{"formula": "Sc3Ni6Ge2", "sg": "Im-3m", "xc": "DFT (r2SCAN)", "mean Bader atomic volume of scandium [Å3]": 12.1, "mean Bader atomic volume of nickel [Å3]": 13.1, "mean Bader atomic volume of germanium [Å3]": 18.6}
{"formula": "C21H25NO6", "sg": "#1", "xc": "r²SCAN+rVV10", "mean Bader atomic volume of carbon [Å3]": 9.3, "mean Bader atomic volume of hydrogen [Å3]": 6.3, "mean Bader atomic volume of oxygen [Å3]": 16.0, "mean Bader atomic volume of nitrogen [Å3]": 13.6}
{"formula": "K4NdAc3S8", "sg": "R-3m", "xc": "r²SCAN+rVV10", "mean Bader atomic volume of potassium [Å3]": 21.7, "mean Bader atomic volume of neodymium [Å3]": 19.9, "mean Bader atomic volume of actinium [Å3]": 25.0, "mean Bader atomic volume of sulfur [Å3]": 37.1}
{"formula": "Cu2NiInS4", "sg": "I-42m", "xc": "DFT (r2SCAN)", "mean Bader atomic volume of copper [Å3]": 13.3, "mean Bader atomic volume of nickel [Å3]": 12.5, "mean Bader atomic volume of indium [Å3]": 18.4, "mean Bader atomic volume of sulfur [Å3]": 23.7}